DFT results

| Crystal | Symmetry | System | expt. | Method | Remark | Result |
|---|---|---|---|---|---|---|
| FeGaSn | F-43m | - | - | PBEsol | not the ground state; doubtful | lowest ω_opt(Γ) (< 0 if imaginary) 159.0 cm-1 |
| TiAg3 | P6_3/mmc | ε_biax = +2% in the (0001) plane, all other strains zero | - | MACE-MPA-0 (machine-learned potential) | - | lowest ω_opt(Γ) (< 0 if imaginary) 49.52 cm-1 |
| MgPt4ZnSb | P4/mmm | - | - | PET-OMat-S (machine-learned potential) | - | lowest ω_opt(Γ) (< 0 if imaginary) 66.45 cm-1 |
| RuIrGeSi | Cmmm | - | - | SevenNet-l3i5 (machine-learned potential) | - | lowest ω_opt(Γ) (< 0 if imaginary) -47.10 cm-1 |
| Cs2CaMg2S4 | C2/m | - | - | r2SCAN | - | lowest ω_opt(Γ) (< 0 if imaginary) 40.40 cm-1; relative permittivity εr (electronic contribution, averaged over directions) 3.717; directionally averaged long-wavelength refractive index 1.928 |
| Mg6ZrO8 | Fm-3m | - | - | PBEsol | - | lowest ω_opt(Γ) (< 0 if imaginary) 158.8 cm-1; relative permittivity εr (electronic contribution, averaged over directions) 3.395; average κL at room temperature 8.514 W/m-K; isotopically pure lattice thermal conductivity κ_pure at room temperature, averaged over x, y and z 8.626 W/m-K; directionally averaged long-wavelength refractive index 1.843; Δn (ne − no) 0.000 |
| MgZn2SeTe2 | Imm2 | +2.25% shear strain between [100] and [010] | - | r2SCAN | - | lowest ω_opt(Γ) (< 0 if imaginary) 57.25 cm-1; relative permittivity εr (electronic contribution, averaged over directions) 6.384; directionally averaged long-wavelength refractive index 2.527 |
| HgRhNiIn | F-43m | - | - | rVV10 | - | lowest ω_opt(Γ) (< 0 if imaginary) 102.0 cm-1 |
| Ta2Nb7 | C2/m | (100) in-plane biaxial strain of -1% | - | PBEsol | - | lowest ω_opt(Γ) (< 0 if imaginary) 86.29 cm-1 |
| spinel Zn2SiO4 | - | - | - | PBEsol | - | lowest ω_opt(Γ) (< 0 if imaginary) 94.76 cm-1 |
| rhombohedral PbZrO3 | R3m | - | PbZrO3 (Pbam): electronic permittivity 4.8, refractive index 2.18 (at 589 nm, middle principal value) | r2SCAN | - | lowest ω_opt(Γ) (< 0 if imaginary) 90.00 cm-1; relative permittivity εr (electronic contribution, averaged over directions) 5.390; directionally averaged long-wavelength refractive index 2.322; Δn (ne − no) -0.054 |
| hexagonal close-packed Lu | - | (11-20) in-plane biaxial strain of +1% | - | PET-OMat-S (machine-learned potential) | - | lowest ω_opt(Γ) (< 0 if imaginary) 64.78 cm-1 |